Computed values

## InGa$_{4}$As$_{5}$ (I$\bar{4}$m2, No. 119)
GGA-PBEsol results
unit-cell volume: 474.7 Å³
number of formula units Z: 2

## CaY$_{2}$ScCo (P4/mmm, No. 123)
r²SCAN results
unit-cell volume: 143.1 Å³
number of atoms in the cell: 5

## Ti$_{2}$Nb$_{2}$CN$_{3}$ (Imm2, No. 44)
GGA-PBEsol results
unit-cell volume: 161.1 Å³
number of atoms in the cell: 16

## CdInGaSnAs$_{4}$ (I$\bar{4}$, No. 82)
vdW-DF3-opt2 results
unit-cell volume: 431.2 Å³
number of formula units Z: 2